[r2SCAN+U+rVV10 shifted to the HSE06 gap] MnTl2Br4 (space group P2_1/m, No. 11): index of refraction for b-polarized light (589 nm) = 2.07, n (λ = 589 nm, E nearly ⊥ bc) = 2.11, refractive index at 589 nm at 3° to the c axis = 2.18